Computed values

AlGaO3 [No. 155], hydrogen interstitial (H_i), optimal growth conditions for forming the defect | r2SCAN with HSE06 band edges | defect formation energy at mid-gap 1.30 eV
Sn2Ba3 [No. 96], nitrogen-for-tin substitution (N_Sn), optimal growth conditions for forming the defect | r2SCAN with HSE06 band edges | defect formation energy at mid-gap 2.21 eV
Sr2GaNbO6 [I4/m], Ga on Sr's site, in the growth that favours it most | r2SCAN with HSE06 band edges | defect formation energy at mid-gap 1.75 eV
ordered Ga1.5Al0.5O3 [No. 2], hydrogen interstitial (H_i), optimal growth conditions for forming the defect | r2SCAN with HSE06 band edges | defect formation energy at mid-gap 0.49 eV
pyrochlore lutetium stannate, nitrogen-for-oxygen substitution (N_O), at (0.41, 0.12, 0.12), Wyckoff 48f, defect E_form minimized over allowed chemical potentials | r2SCAN with HSE06 band edges | defect formation energy at mid-gap 3.03 eV
In2AuAgO4 [No. 187], antisite silver on the gold sublattice (Ag_Au), in equilibrium with the host's decomposition products | r2SCAN with HSE06 band edges (remark: Its formation energy is below zero at every Fermi level, so either the crystal takes up this defect in bulk, or a competing phase that would limit it isn't listed) | defect formation energy at mid-gap -0.31 eV
MgCdO2 [R-3m], O vacancy, in the growth that favours it most | r2SCAN with HSE06 band edges (remark: further charges may be stable) | defect formation energy at mid-gap 0.25 eV
SmNaSe2 [No. 166], antisite sodium on the samarium sublattice (Na_Sm), optimal growth conditions for forming the defect | r2SCAN+rVV10 with HSE06 band edges (remark: further charges may be stable) | defect formation energy at mid-gap 0.02 eV
zinc-blende gallium monoarsenide, hafnium-for-gallium substitution (Hf_Ga), optimal growth conditions for forming the defect | r2SCAN with HSE06 band edges | defect formation energy at mid-gap 2.00 eV
La3BeAlS7 [P63], Zr on La's site, in the growth that favours it most | r2SCAN with HSE06 band edges | defect formation energy at mid-gap 0.87 eV
AlGaZnO4 [No. 74], silicon-for-aluminum substitution (Si_Al), optimal growth conditions for forming the defect | r2SCAN with HSE06 band edges | defect formation energy at mid-gap -0.26 eV
α-cadmium diphosphide, germanium-for-phosphorus substitution (Ge_P), at (0.12, 0.44, 0.35) on Wyckoff site 4a, growth optimized to form this defect | r2SCAN with HSE06 band edges | defect formation energy at mid-gap 0.74 eV